Computed values

Pd₃Sn₂S₂ (palladium tin sulfide) in R3̄m, rhombohedral by DFT (LDA) -> unit-cell volume (hexagonal axes, Z = 3) 385.8 Å³
TaNbN (tantalum niobium nitride) in Cm, monoclinic by DFT-PBEsol -> unit cell volume 236.6 Å³, number of atoms in the cell 18
ZrPb₂O₆ (zirconium lead oxide) in C222, orthorhombic by DFT-PBE -> volume of the conventional unit cell 478.2 Å³, number of atoms in the cell 18
KCaSb (potassium calcium antimonide) in P4/nmm, tetragonal by r2SCAN+rVV10 -> volume of the conventional unit cell 230.1 Å³, number of atoms in the cell 6, volume per atom 38.35 Å³